Calculated properties

Formula & Symmetry & Theory & Remark & Net magnetic moment [μB/formula unit] \\
\hline
MnRh2S4 & Fd-3m & PBEsol & - & 0.00 \\
PtCa & Pm$\bar{3}$m, #221 & r2SCAN & - & 0.00 \\
Ir$_5$Ag$_3$S$_9$ & P$\bar{3}$1m, #162 & HSE06 & - & 0.00 \\
MoV$_3$O$_6$ & R3, #146 & vdW-DF & doubtful; other calculations of this phase find no net moment & 3.00 \\
Mo$_2$VTiO$_6$ & R3, #146 & PBEsol & doubtful: it relaxed to a cell whose proportions differ from the given one's by over 8%; other calculations of this phase find no net moment & 0.89 \\
CrZr$_2$N$_3$ & Immm, #71 & LDA & another spin order may be lower & 2.47 \\
SrRh3Cd2 & P6/mmm & r2SCAN & - & 0.00 \\
MoGaO$_3$ & P2$_1$/m, #11 & r2SCAN+U+rVV10 & - & 0.00 \\
TiAlSbO$_6$ & P4$_2$nm, #102 & r2SCAN & - & 0.00 \\
Fe$_7$Hf$_2$ & C2/m, #12 & r2SCAN & - & 15.7 \\
CrAgOF$_2$ & Pmma, #51 & PBE & - & 0.00 \\
ReGaRaN$_4$ & I$\bar{4}$, #82 & PBEsol & - & 0.00 \\
B$_{11}$C$_{58}$N$_{11}$ & Pm, #6 & r2SCAN+rVV10 & - & 0.00 \\
Nb$_4$Ag$_5$O$_{12}$ & C2/m, #12 & r2SCAN & the magnetic order is undecided & 0.91 \\
Ge3Si37C40 & Cm & r2SCAN+rVV10 & - & 0.00 \\
NaCsTe & P4/nmm, #129 & r2SCAN+rVV10 & - & 0.00 \\